[MACE-MPA-0 (machine-learned potential)] Ca3Al3Sn2SbO14 in P321: B0 = 92 GPa
[DFT-r2SCAN] ScCu2Ag2Sn in P-4m2, 2 + 2 superlattice: mean atomic volume = 17.3 Å^3/atom